Rb2KF3 (space group #71) by r2SCAN with spin–orbit coupling -> valence spin splitting 0.00 meV, valence spin splitting coefficient α 0.00 eV Å, conduction spin splitting 0.00 meV, conduction spin splitting coefficient α 0.00 eV Å
ferroelectric colemanite (CaB3O4(OH)3·H2O) by r2SCAN with spin–orbit coupling -> valence spin splitting 1 meV, conduction spin splitting 0.00 meV
Ba2Pb3O8 (space group #12) by r2SCAN with spin–orbit coupling -> valence spin splitting 0.00 meV, valence spin splitting coefficient α 0.00 eV Å, conduction spin splitting 0.00 meV, conduction spin splitting coefficient α 0.00 eV Å
ZnH4C4O4 (space group #5) by r2SCAN with spin–orbit coupling -> valence spin splitting 0.00 meV, conduction spin splitting 1 meV
Al2O3 (space group #15) by r2SCAN with spin–orbit coupling -> valence spin splitting 0.00 meV, valence spin splitting coefficient α 0.00 eV Å, conduction spin splitting 0.00 meV, conduction spin splitting coefficient α 0.00 eV Å
C5H9NO4 (space group #72) by r2SCAN with spin–orbit coupling -> valence spin splitting 0.00 meV, valence spin splitting coefficient α 0.00 eV Å, conduction spin splitting 0.00 meV, conduction spin splitting coefficient α 0.00 eV Å
NH4AlCl4 (space group #88) by r2SCAN with spin–orbit coupling -> valence spin splitting 0.00 meV, valence spin splitting coefficient α 0.00 eV Å, conduction spin splitting 0.00 meV, conduction spin splitting coefficient α 0.00 eV Å
Ba2GeSe2S2 (space group P21/m) by r2SCAN with spin–orbit coupling -> valence spin splitting 0.00 meV, valence spin splitting coefficient α 0.00 eV Å, conduction spin splitting 0.00 meV, conduction spin splitting coefficient α 0.00 eV Å